When SnSi2O6 (C2) is calculated with MACE-MPA-0 (machine-learned potential), the cell volume (18 atoms) is 268.1 Å³. When bismuth monotelluride (BiTe) (P3̄m1) is calculated with PBE+D3(BJ), the unit cell volume (12 atoms) is 403.9 Å³. When Ge3SbO4F3 (R3) is calculated with optPBE-vdW, the unit cell volume (hexagonal axes) is 561.1 Å³ and the number of atoms in the cell is 33. When Hg4S3Se (Pm) is calculated with hybrid DFT (HSE06), the unit cell volume (8 atoms) is 214.2 Å³. When AlPS₃Se (P1) is calculated with PET-MAD-S 1.6+D3(BJ) (machine-learned potential), the unit cell volume (6 atoms) is 138.5 Å³. When La₃Co₄Al₂ intermetallic (C2/m) is calculated with DFT (r2SCAN), the unit cell volume (18 atoms) is 369.2 Å³. We ran PET-OMat-S (machine-learned potential) on C3Si5 (Pmm2) and found that its unit cell volume (Z = 1) is 104.9 Å³. When TiAuAl intermetallic (I4mm) is calculated with MACE-MPA-0 (machine-learned potential), the volume of the conventional unit cell (Z = 2) is 97.52 Å³. When Hf3TaAl2C2 (P3m1) is calculated with SOGGA, the unit cell volume (8 atoms) is 124.4 Å³. We ran DFT (r2SCAN) on Y₃Al intermetallic (Pm3̄m) and found that its cell volume (Z = 1) is 110.2 Å³ and its volume per atom is 27.55 Å³. We ran DFT (LDA) on ScMnGa intermetallic (P4/nmm) and found that its unit-cell volume (6 atoms) is 94.04 Å³ and its volume per atom is 15.67 Å³. We ran DFT (r2SCAN) on titanium manganese ruthenium germanide (TiMnRuGe) (I4̄m2) and found that its volume of the unit cell is 112.2 Å³, its number of formula units Z is 2 and its volume per atom is 14.03 Å³. We ran r²SCAN+rVV10 on Fr2LiLuCl6 (Fm-3m) and found that its unit cell volume is 1123 Å³ and its number of atoms in the cell is 40. When NaBa₂O₆At (Fm3̄m) is calculated with hybrid DFT (HSE06), the unit-cell volume (Z = 4) is 612.8 Å³. We ran r²SCAN+U on CoVO4 (Cmcm) and found that its unit cell volume (Z = 4) is 255.4 Å³. When LaZn2Ga2 (I4/mmm) is calculated with DFT (r2SCAN), the volume of the conventional unit cell is 194.7 Å³ and the number of atoms in the cell is 10.